Formula; Symmetry; Functional; Result; experiment
Ni8IrPt2; P-1; r²SCAN; "Ni 3d partial density of states at the Fermi level per eV per Ni atom 1.05; Ir 5d partial density of states at the Fermi level per eV per Ir atom 0.69; Pt 5d partial density of states at the Fermi level per eV per Pt atom 0.51"; -
monoclinic Ga2MnS4; No. 6; r²SCAN; "energy above the hull (EAH) 50 meV/atom; atomisation energy per atom 3.83 eV atom⁻¹; volumetric mass density 3.50 g/cm³"; Ga2MnS4 (α, C2/c): density = 3.6 g/cm³ (X-ray density)
PtCo3; Imm2; PBEsol+DMFT; "largest lasting magnetic moment of any d shell in the paramagnetic regime 0.998 Bohr magnetons; largest unscreened (instantaneous) d-shell local moment 1.698 Bohr magnetons; effective mass enhancement 2.431"; -
tetragonal Ga2LaRuZn; No. 123; r²SCAN; "reflectivity at 450 nm 42 %; reflectivity at 550 nm 43 %; reflectivity at 633 nm 41 %; reflectivity at 650 nm 41 %"; -
tetragonal Ba3Nb2S7; No. 139; r2SCAN+rVV10; "imaginary dielectric function ε2 (interband only) at 0.5 eV 0.82; imaginary dielectric function ε2 (interband only) at 0.75 eV 5.1; imaginary dielectric function ε2 (interband only) at 1 eV 15; imaginary dielectric function ε2 (interband only) at 1.25 eV 3.3; imaginary dielectric function ε2 (interband only) at 1.5 eV 0.53; imaginary dielectric function ε2 (interband only) at 2 eV 2.7"; -
tetragonal Cl3CsI; No. 139; r2SCAN + spin-orbit coupling; "energy separation of the spin-split valence bands 0.00 meV; valence-band spin-splitting coefficient α 0.00 eV Å; conduction-band spin splitting Δc 0.00 meV; conduction-band spin-splitting constant α 0.00 eV Å"; -
monoclinic AgP3Se6; No. 5; r2SCAN+rVV10 and r2SCAN; "C11 82.8 GPa; C12 27.2 GPa; C13 7.8 GPa; C22 41.8 GPa; C23 9.1 GPa; C33 33.3 GPa"; -
EuNi2V2O8; R-3; r2SCAN+U; "opposite-spin valence band edge below the VBM 2.93 eV; E_CBM(opposite spin) − E_CBM 0.07 eV"; -